Simulation summary

## tetragonal BaCuF4 [#140]
r2SCAN+U results
energy above hull (E_hull): 28 meV per atom
crystal density: 4.69 g/cm^3

## tetragonal CuFeSe2 [#111]
r2SCAN meta-GGA results
energy above hull (E_hull): 25 meV per atom
cohesive energy: 3.77 eV/atom
crystal density: 5.53 g/cm^3
experiment: CuFeSe2 (eskebornite, Pm-3m): density = 5.35 g/cm³ (directly measured)

## C16H12I2N4O2 [P-1]
r2SCAN+rVV10 results
energy above hull (E_hull): 344 meV per atom
cohesive energy: 4.99 eV/atom
crystal density: 2.19 g/cm^3
formation energy E_f calculated with spin–orbit coupling (SOC): -0.013 eV/atom

## monoclinic Ba(C2H2O4)(C2O4)·2H2O [#15]
r2SCAN+rVV10 results
energy above hull (E_hull): 49 meV per atom
cohesive energy: 5.00 eV/atom
crystal density: 2.79 g/cm^3

## K2LiTaO4 [I-4]
r2SCAN meta-GGA results
energy above hull (E_hull): 39 meV per atom
cohesive energy: 5.33 eV/atom
crystal density: 4.21 g/cm^3
formation energy E_f calculated with spin–orbit coupling (SOC): -2.503 eV/atom

## orthorhombic BaMn2Se3 [#63]
r2SCAN+rVV10 results
energy above hull (E_hull): 26 meV per atom
cohesive energy: 4.29 eV/atom
crystal density: 5.42 g/cm^3

## Ba2Po3 [P-1]
r2SCAN+rVV10 results
energy above hull (E_hull): 73 meV per atom
cohesive energy: 3.78 eV/atom
crystal density: 6.77 g/cm^3
formation energy E_f calculated with spin–orbit coupling (SOC): -1.332 eV/atom

## triclinic LaVON2 [#1]
r2SCAN meta-GGA results
energy above hull (E_hull): 20 meV per atom
cohesive energy: 6.21 eV/atom
crystal density: 6.44 g/cm^3

## LiSrPuCl6 [P-31c]
r2SCAN+U results
energy above hull (E_hull): 36 meV per atom
crystal density: 3.61 g/cm^3

## monoclinic KLiZrS3 [#11]
r2SCAN meta-GGA results
energy above hull (E_hull): 11 meV per atom
cohesive energy: 4.56 eV/atom
crystal density: 2.78 g/cm^3

## monoclinic C2H8Br3CdN [#14]
r2SCAN+rVV10 results
energy above hull (E_hull): 58 meV per atom
cohesive energy: 3.46 eV/atom
crystal density: 3.24 g/cm^3

## langasite-type Ba3Zn3(TeO6)(PO4)2
r2SCAN meta-GGA results
energy above hull (E_hull): 0.0 meV per atom
cohesive energy: 5.01 eV/atom
crystal density: 5.14 g/cm^3
formation energy E_f calculated with spin–orbit coupling (SOC): -2.425 eV/atom

## orthorhombic BaTm2ZnO5 [#62]
r2SCAN meta-GGA results
remark: 4f levels left out
energy above hull (E_hull): 3 meV per atom
crystal density: 8.62 g/cm^3

## monoclinic TlHg3F7 [#12]
r2SCAN meta-GGA results
energy above hull (E_hull): 36 meV per atom
cohesive energy: 2.52 eV/atom
crystal density: 8.70 g/cm^3
formation energy E_f calculated with spin–orbit coupling (SOC): -1.608 eV/atom

## CuUO4 [P21/c]
r2SCAN+U results
energy above hull (E_hull): 6 meV per atom
crystal density: 7.71 g/cm^3
formation energy E_f calculated with spin–orbit coupling (SOC): -2.540 eV/atom

## trigonal GdPtSbO6 [#149]
r2SCAN meta-GGA results
energy above hull (E_hull): 0.0 meV per atom
cohesive energy: 5.19 eV/atom
crystal density: 8.05 g/cm^3
formation energy E_f calculated with spin–orbit coupling (SOC): -1.938 eV/atom